With B1WC, we obtain for rhombohedral InAl4N2P3 [R3m] (under biaxial strain of -1% in the (0001) plane) a calculated band gap of 0.61 eV.
Calculations on valence-band holes in wurtzite-derived Zn3MoN4 with r²SCAN + SOC yield a Seebeck coefficient at 300 K (doping 1e+18 per cm³) of 555 μV/K, a Seebeck coefficient at 300 K (doping 1e+19 per cm³) of 358 μV/K, a Seebeck coefficient at 300 K (doping 1e+20 per cm³) of 176 μV/K and a Seebeck coefficient at 300 K (doping 1e+21 per cm³) of 80 μV/K.
With DFT-r2SCAN, we obtain for tetragonal MgPt15Zn4 [P4/mmm] a unscreened plasma energy of free electrons of 5.85 eV, a least unscreened plasma energy over polarisations of 5.45 eV, a plasmonic quality −ε1/ε2 at 633 nm of 0.23, a sunlight absorbed by an opaque piece of 31 %, a daylight through a 10 nm film of 15 % and a width of hyperbolic range of 0.00 eV.
With DFT-r2SCAN, we obtain for orthorhombic Mo2Ir5Pt [Amm2] an elastic constant (C11) of 650 GPa, an elastic constant (C12) of 210 GPa, an elastic constant (C13) of 228 GPa, an elastic constant (C22) of 612 GPa, an elastic constant (C23) of 216 GPa and an elastic constant (C33) of 595 GPa.